Calculations on the (110) face of UPd2Ga intermetallic (space group Pnma, #62) (PdGa termination above UPd) with DFT-r2SCAN yield an isotropic surface stress f (tensile positive) of 0.8 N/m.

Calculations on N on O's site in MgP2O6 (space group C2/c) (site 8f at 0.08 0.11 0.15) with r2SCAN with HSE06 band edges (remark: further charges may be stable) yield a spectral width of the emission at room temperature (e⁻ capture, initial q = 0) of 0.89 eV.

With r2SCAN + spin-orbit coupling, we obtain for KPbMnCl5 (space group C2/c) a magneto-crystalline anisotropy energy density K_MCA of 0.026 MJ/m³ and a magnetocrystalline anisotropy energy of 0.040 meV per magnetic atom.

With r2SCAN+rVV10 with HSE06 band edges, we obtain for Co_Te in BaS3Te (space group Pnma, #62) a (0/-) thermodynamic transition level above the valence band edge of 1.18 eV, a (0/-) thermodynamic transition level below the conduction band edge of 1.50 eV, a (-/2-) thermodynamic transition level above the valence band edge of 1.71 eV and a (-/2-) thermodynamic transition level below the conduction band edge of 0.97 eV.

Calculations on potassium gold bromide (KAuBr2) (space group P63/mmc, #194) (constrained to the KAuCl2 lattice) with DFT-HSE06 (remark: without LO-TO splitting) yield a maximum zone-center phonon frequency (no LO-TO splitting) of 272 cm-1.

Calculations on the (0001) face of MoRu2 intermetallic (space group P63/mmc, #194) (film 6.5 angstroms in thickness) with DFT (LDA) yield a DOS within ~0.2 eV of E_F of 1.514 states/eV per atom.

Calculations on the (010) surface of HfZr5N6 (space group C2/m) (ending in Zr2N2 over HfZrN2) with DFT-r2SCAN yield a specific surface energy of 2.8 J m⁻².

Calculations on yttrium aluminum nitride (YAlN2) (space group Pna21, #33) (wavelength: 589) with HSE06 with independent particles yield a linear absorption coefficient at a wavelength of 589 nm from HSE06 hybrid-functional bands of 0 per μm, an electronic contribution to the relative permittivity from HSE06 bands at the independent-particle level of 4.85 and an Abbe number ν_d calculated with HSE06 bands of 23.9.

With DFT-HSE06, we obtain for Cl8CrGe2Rb (space group P-3, #147) a magnitude of the largest Cr magnetic moment within atomic spheres of 2.75 Bohr magnetons.

Calculations on the (110) surface of CaLaSb4 (space group Cmmm) (ending in LaSb2 over CaSb2) with r2SCAN+rVV10 yield a work function Φ of 3.5 eV.

Calculations on P42/nmc ZrO2(101) grown on Pmn21 Cu2MgSiS4(010) with r2SCAN+rVV10 yield an interface separation energy of 0.871 J m⁻², a shortest film–substrate distance of 2.03 Å and a potential step due to the interface dipole of -0.757 eV.

Calculations on neodymium uranium bromide (NdUBr6) (space group Amm2, #38) with r2SCAN+rVV10 shifted to the HSE06 gap (remark: 4f levels left out) yield a computed absorption onset energy minus bandgap of 0.03 eV, a threshold energy for direct absorption of 10 per micrometer of 5.24 eV, a direct-transition absorption coefficient α(589 nm) of 3.8 per μm and a limiting efficiency of a 0.5-micrometre-thick solar cell based on the direct absorption spectrum of 25.0 %.

With DFT-r2SCAN, we obtain for KVO2(SeO4)·3H2O (space group P21, #4) a single-crystal elastic constant C46 of -1.0 GPa.

Calculations on titanium iron boride (Ti2FeB2) (space group P4/mbm, #127) with DFT-r2SCAN yield a principal EFG component V_zz at the B site of 0.14 ×10²¹ V/m², a η_Q(B) of 0.39, an absolute value of the nuclear quadrupole coupling constant of boron of 0.137 MHz and a max. NQR freq. (B) of 0.070 MHz.

With r2SCAN + spin-orbit coupling, we obtain for iron tantalum sulfide (FeTa2S6) (space group Cm, #8) (remark: The undoped crystal's own electrons and holes change the coefficient by 10 μV/K or more up to 10¹⁸ per cm³ at 900 K, and the second set's often at heavier doping and lower temperature too. Those values hang on the gap, and on giving electrons and holes the same relaxation time. r2SCAN usually makes a gap too narrow) an intrinsic Seebeck coefficient at 600 K with DOS scattering of 479 uV/K and an intrinsic Seebeck coefficient at 900 K with DOS scattering of 396 uV/K.

With r2SCAN+rVV10 shifted to the HSE06 gap, we obtain for C22H24Cl4Cu2N6S2 (space group P-1, #2) a principal refractive index at 589 nm (53° from a) of 1.72, a refractive index for 589 nm light polarised at an angle of 20° to the b-axis of 1.80 and a RI at 589 nm (25° from the c axis) of 1.83.

Calculations on Ba2Rh5Ga4 intermetallic (space group Fmmm, #69) with DFT-r2SCAN yield a product of resistivity and electron mean free path along the least favourable axis of 35.6 ×10⁻¹⁶ Ω m².

Calculations on Sb_Ge in double perovskite GeLa2MgO6 (1/7 substitution) with r2SCAN+rVV10 yield a total magnetization of the cell of 1 Bohr magnetons and a largest local spin magnetic moment μ_spin of 0.217 Bohr magnetons.

With DFT-r2SCAN, we obtain for amorphous Ni57Zr35Si8 (remark: a learned potential made the glass; this method failed its lab check) a κ_tot at 100 K of 1.83 W/(m K), a κ_tot at 150 K of 2.57 W/(m K), a κ_tot at 200 K of 3.26 W/(m K), a κ_tot at 250 K of 3.94 W/(m K), a κ_tot at 400 K of 6.00 W/(m K) and a κ_tot at 500 K of 7.40 W/(m K).

With DFT-HSE06, we obtain for BaSr2Ca3 intermetallic (space group P4/mmm, #123) an atomic volume of 52 Å3/atom.

Calculations on AsErOZn (space group P4/nmm, #129) with DFT-r2SCAN yield a hole polaron coupling constant (Froehlich alpha) of 1.32, a polaronic binding energy of a hole of 41 meV, a polaron mass for holes of 0.58 m_0 and an averaged LO-phonon energy E_LO of 30 meV.

With DFT-r2SCAN, we obtain for Y4Ag3Zn intermetallic (space group Pmm2, #25) a saturation magnetisation μ_0M_s of 0.012 T and a spin polarization at E_F of 3 %.

Calculations on lanthanum scandium niobium silicide (LaScNb2Si2) (space group Ima2, #46) with DFT-HSE06 yield an atomic volume of 21 Å3/atom.

With DFT-r2SCAN, we obtain for melt-quenched amorphous Zn0.72Si0.28Ox (remark: a learned potential made the glass) an ε(0) of 9.373.